Formula, Space group, Functional, Result
Ba2HfTiN4, P4mm, DFT-r2SCAN, V_zz(Hf) 6.86 ×10²¹ V/m²; η_Q(Hf) 0.00; abs(C_Q) for Hf 559 MHz; highest nuclear quadrupole resonance frequency of hafnium 120 MHz; V_zz(Ti) 0.05 ×10²¹ V/m²; η_Q(Ti) 0.00
Ac2FeSbO7, Imma, r2SCAN+U, V_zz(Fe) -6.16 ×10²¹ V/m²; η_Q(Fe) 0.16; V_zz(Sb) 12.8 ×10²¹ V/m²; η_Q(Sb) 0.16; abs(C_Q) for Sb 168 MHz; highest nuclear quadrupole resonance frequency of antimony 50.2 MHz
TlSrVO4, P2_12_12_1, DFT-r2SCAN, V_zz(Tl) -7.35 ×10²¹ V/m²; η_Q(Tl) 0.49; V_zz(Sr) -6.06 ×10²¹ V/m²; η_Q(Sr) 0.77; abs(C_Q) for Sr 44.7 MHz; highest nuclear quadrupole resonance frequency of strontium 7.08 MHz
TiRh4Pt4, Cm, DFT-r2SCAN, V_zz(Ti) -0.30 ×10²¹ V/m²; η_Q(Ti) 0.32; abs(C_Q) for Ti 1.77 MHz; highest nuclear quadrupole resonance frequency of titanium 0.374 MHz
ScNb2Al, P4/mmm, DFT-r2SCAN, V_zz(Sc) -3.49 ×10²¹ V/m²; η_Q(Sc) 0.00; abs(C_Q) for Sc 18.5 MHz; highest nuclear quadrupole resonance frequency of scandium 3.97 MHz; V_zz(Nb) -2.24 ×10²¹ V/m²; η_Q(Nb) 0.95
Sr2NiSi, Amm2, DFT-r2SCAN, V_zz(Ni) -5.35 ×10²¹ V/m²; η_Q(Ni) 0.40; abs(C_Q) for Ni 21.0 MHz; highest nuclear quadrupole resonance frequency of nickel 10.8 MHz; V_zz(Si) -4.85 ×10²¹ V/m²; η_Q(Si) 0.17
Sr3Mn2GaO9, P-3m1, r2SCAN+U, V_zz(Mn) -0.08 ×10²¹ V/m²; η_Q(Mn) 0.00; abs(C_Q) for Mn 0.600 MHz; highest nuclear quadrupole resonance frequency of manganese 0.180 MHz; V_zz(Ga) -0.06 ×10²¹ V/m²; η_Q(Ga) 0.00
C8H7CoN3OS2, P-1, r2SCAN+rVV10, V_zz(Co) 10.5 ×10²¹ V/m²; η_Q(Co) 0.65; abs(C_Q) for Co 106 MHz; highest nuclear quadrupole resonance frequency of cobalt 21.8 MHz; V_zz(O) 26.1 ×10²¹ V/m²; η_Q(O) 0.40
Sc3CuSi3, C2/m, DFT-r2SCAN, V_zz(Cu) 1.51 ×10²¹ V/m²; η_Q(Cu) 0.40; abs(C_Q) for Cu 8.02 MHz; highest nuclear quadrupole resonance frequency of copper 4.12 MHz
CuHf4N3, R-3m, DFT-r2SCAN, V_zz(Cu) -4.43 ×10²¹ V/m²; η_Q(Cu) 0.00; abs(C_Q) for Cu 23.6 MHz; highest nuclear quadrupole resonance frequency of copper 11.8 MHz
ZrRuPdGa, I-4m2, DFT-r2SCAN, V_zz(Ga) 0.59 ×10²¹ V/m²; η_Q(Ga) 0.00; abs(C_Q) for Ga 2.46 MHz; highest nuclear quadrupole resonance frequency of gallium 1.23 MHz
Fe2SiO4, R-3, r2SCAN+U, V_zz(Si) -0.30 ×10²¹ V/m²; η_Q(Si) 0.00
TlSbB2O6, Cc, DFT-r2SCAN, V_zz(Tl) -7.39 ×10²¹ V/m²; η_Q(Tl) 0.27; V_zz(Sb) -7.55 ×10²¹ V/m²; η_Q(Sb) 0.78; abs(C_Q) for Sb 99.1 MHz; highest nuclear quadrupole resonance frequency of antimony 27.2 MHz
ZnIn3Sn, P2_1/c, DFT-r2SCAN, V_zz(Zn) -2.52 ×10²¹ V/m²; η_Q(Zn) 0.09; abs(C_Q) for Zn 7.42 MHz; highest nuclear quadrupole resonance frequency of zinc 2.22 MHz; V_zz(Sn) -6.60 ×10²¹ V/m²; η_Q(Sn) 0.10
BaHo4Si5O17, P2_1/m, DFT-r2SCAN, V_zz(Ba) 9.67 ×10²¹ V/m²; η_Q(Ba) 0.36; abs(C_Q) for Ba 55.2 MHz; highest nuclear quadrupole resonance frequency of barium 28.2 MHz
vistepite (Mn4SnH2Si4B2O18), -, r2SCAN+U, V_zz(B) -0.37 ×10²¹ V/m²; η_Q(B) 0.52; abs(C_Q) for B 0.367 MHz; highest nuclear quadrupole resonance frequency of boron 0.191 MHz
KNaO, P4/nmm, DFT-r2SCAN, V_zz(K) -0.76 ×10²¹ V/m²; η_Q(K) 0.00; abs(C_Q) for K 1.11 MHz; highest nuclear quadrupole resonance frequency of potassium 0.557 MHz; V_zz(Na) 0.37 ×10²¹ V/m²; η_Q(Na) 0.00
FrWCl6, C2/c, r2SCAN+U+rVV10, V_zz(Fr) -5.67 ×10²¹ V/m²; η_Q(Fr) 0.05; V_zz(W) 28.7 ×10²¹ V/m²; η_Q(W) 0.65
RbCr(SeO4)2, P-3, DFT-r2SCAN, V_zz(Rb) 4.56 ×10²¹ V/m²; η_Q(Rb) 0.00; abs(C_Q) for Rb 14.7 MHz; highest nuclear quadrupole resonance frequency of rubidium 7.35 MHz; V_zz(Cr) -1.16 ×10²¹ V/m²; η_Q(Cr) 0.03
BaAgTeCl, P4/nmm, r2SCAN+rVV10, V_zz(Ag) 0.90 ×10²¹ V/m²; η_Q(Ag) 0.00; V_zz(Ba) 0.43 ×10²¹ V/m²; η_Q(Ba) 0.00; abs(C_Q) for Ba 2.44 MHz; highest nuclear quadrupole resonance frequency of barium 1.22 MHz
CrFeRh4Ga2, P4/mmm, DFT-r2SCAN, V_zz(Cr) -0.08 ×10²¹ V/m²; η_Q(Cr) 0.00; abs(C_Q) for Cr 0.280 MHz; highest nuclear quadrupole resonance frequency of chromium 0.140 MHz; V_zz(Fe) 0.61 ×10²¹ V/m²; η_Q(Fe) 0.00
FrNi(CO3)2, R-3, r2SCAN+U, V_zz(Fr) -51.5 ×10²¹ V/m²; η_Q(Fr) 0.00; V_zz(Ni) 0.09 ×10²¹ V/m²; η_Q(Ni) 0.01; abs(C_Q) for Ni 0.352 MHz; highest nuclear quadrupole resonance frequency of nickel 0.176 MHz
AgAu4, Immm, DFT-r2SCAN, V_zz(Ag) 2.58 ×10²¹ V/m²; η_Q(Ag) 0.41
Cs2KTlF6, C2/m, DFT-r2SCAN, V_zz(Cs) -0.93 ×10²¹ V/m²; η_Q(Cs) 0.57; abs(C_Q) for Cs 0.077 MHz; highest nuclear quadrupole resonance frequency of cesium 0.016 MHz; V_zz(K) 0.20 ×10²¹ V/m²; η_Q(K) 0.78
SrFe3O(PO4)3, P2_1/m, r2SCAN+U, V_zz(Sr) -4.01 ×10²¹ V/m²; η_Q(Sr) 0.96; abs(C_Q) for Sr 29.5 MHz; highest nuclear quadrupole resonance frequency of strontium 4.53 MHz
RuRh6Ga, P4/mmm, DFT-r2SCAN, V_zz(Ru) -0.49 ×10²¹ V/m²; η_Q(Ru) 0.00; abs(C_Q) for Ru 5.47 MHz; highest nuclear quadrupole resonance frequency of ruthenium 1.64 MHz; V_zz(Ga) 0.15 ×10²¹ V/m²; η_Q(Ga) 0.00
La2Ir3AgAs4, P-4m2, DFT-r2SCAN, V_zz(La) 2.79 ×10²¹ V/m²; η_Q(La) 0.16; abs(C_Q) for La 13.9 MHz; highest nuclear quadrupole resonance frequency of lanthanum 2.97 MHz; V_zz(Ag) 1.55 ×10²¹ V/m²; η_Q(Ag) 0.00
ScOF, Pnma, DFT-r2SCAN, V_zz(Sc) -3.16 ×10²¹ V/m²; η_Q(Sc) 0.69; abs(C_Q) for Sc 16.8 MHz; highest nuclear quadrupole resonance frequency of scandium 3.42 MHz; V_zz(O) -0.51 ×10²¹ V/m²; η_Q(O) 0.28
Rb2AgCuCl4, Fddd, r2SCAN+rVV10, V_zz(Rb) -4.99 ×10²¹ V/m²; η_Q(Rb) 0.07; abs(C_Q) for Rb 16.1 MHz; highest nuclear quadrupole resonance frequency of rubidium 8.06 MHz; V_zz(Ag) 2.96 ×10²¹ V/m²; η_Q(Ag) 0.33
Hf3Fe, Immm, DFT-r2SCAN, V_zz(Fe) 1.79 ×10²¹ V/m²; η_Q(Fe) 0.79
K2CaHgCl6, R3, r2SCAN+rVV10, V_zz(Ca) 0.62 ×10²¹ V/m²; η_Q(Ca) 0.00; abs(C_Q) for Ca 0.614 MHz; highest nuclear quadrupole resonance frequency of calcium 0.132 MHz
PdAgZn5, Imma, DFT-r2SCAN, V_zz(Pd) 2.55 ×10²¹ V/m²; η_Q(Pd) 0.15; abs(C_Q) for Pd 40.6 MHz; highest nuclear quadrupole resonance frequency of palladium 12.1 MHz; V_zz(Ag) -4.32 ×10²¹ V/m²; η_Q(Ag) 0.04